GaKBr6 (space group P1); r2SCAN+rVV10 shifted to the HSE06 gap; theoretical offset of the absorption onset above the band gap: 0.05 eV; direct-transition absorption onset at α = 10 × 10⁴ cm⁻¹: 3.46 eV; α_dir(589 nm): 0.00 per μm; ideal PCE at 0.5 μm absorber thickness (direct transitions only): 1.7 %
Co5Fe (space group C2/m); DFT-r2SCAN; mean atomic volume: 11.1 A^3/atom